{"formula": "cubic NiBaH3", "sg": "#221", "xc": "r²SCAN", "volume of the unit cell [Å³]": 56.35, "number of atoms in the cell": 5}
{"formula": "hexagonal InC", "sg": "#186", "xc": "r²SCAN", "cell volume [Å³]": 67.71, "number of formula units Z": 2}